S2SeSn3 [Pnma], temperature: 900, bands: hse06, carriers: electrons, doping: 19 | derived from AMSET without the carriers' screening of phonons (r²SCAN's bands fitted to HSE06's, with spin-orbit coupling), and from the phonons' Boltzmann equation (r²SCAN+rVV10) | peak figure of merit with electrons at 900 K for the lattice scaled from 300 K 0.86